First-principles data

At the PET-OMAD-S+D3(BJ) (machine-learned potential) level, a two-dimensional crystal of Hf2Zr2S7Se in Cm (1 layer) shows a cleaving energy of 0.67 J/m^2.